Q: What does r2SCAN meta-GGA give for Ni2IrSn4 (R-3m)?
A: The mean interband ε2 from 800 to 2500 nm is 27.

Q: What does r2SCAN meta-GGA give for V5CrMn4 (P4/mmm)?
A: The mean interband ε2 from 800 to 2500 nm is 34.

Q: What does r2SCAN meta-GGA give for Sc2Cu2Sn (P4/mbm)?
A: The mean interband ε2 from 800 to 2500 nm is 31.

Task: estimate the r2SCAN meta-GGA result for nickel disilicide (NiSi2) (Cmce).
Answer: mean interband ε2 from 800 to 2500 nm 31

Q: What does r2SCAN meta-GGA give for LaCuGa (C2/m)?
A: The mean interband ε2 from 800 to 2500 nm is 31.

Task: estimate the r2SCAN meta-GGA result for MgPd4Cu (C2/m).
Answer: mean interband ε2 from 800 to 2500 nm 28

Q: What does r2SCAN meta-GGA give for Rh4CuAl5 (P4/mmm)?
A: The mean interband ε2 from 800 to 2500 nm is 31.

Q: What does r2SCAN meta-GGA give for SrAuGe3 (I4mm)?
A: The mean interband ε2 from 800 to 2500 nm is 26.

Q: What does r2SCAN meta-GGA give for Sc2WSi2 (P4/mbm)?
A: The mean interband ε2 from 800 to 2500 nm is 30.

Task: estimate the r2SCAN+rVV10 result for TiNb2Se6 (C2/m).
Answer: mean interband ε2 from 800 to 2500 nm 16

Q: What does r2SCAN meta-GGA give for Pt2PdAl (P4/mbm)?
A: The mean interband ε2 from 800 to 2500 nm is 36.

Task: estimate the r2SCAN meta-GGA result for Ta3V3Rh2 (R32).
Answer: mean interband ε2 from 800 to 2500 nm 63